DFT results

We ran r²SCAN+rVV10 on TiHfS2Se2 [P3m1] and found that its volume of the conventional unit cell is 271.3 Å³, its number of formula units Z is 2 and its volume per atom is 22.61 Å³.
We ran LAK on Sn3C5 [P-43m] and found that its volume of the conventional unit cell is 106.8 Å³ and its number of formula units Z is 1.